DFT results

When BaCdBi2 [I4/mmm] is calculated with G₀W₀@r²SCAN, the Fermi-level band narrowing in r2SCAN-based single-shot GW is -6 %, the occupied band width W_occ (G0W0 starting from r²SCAN) is 4.92 eV and the quasiparticle residue Z_F at the Fermi surface in G₀W₀ starting from r2SCAN is 0.703.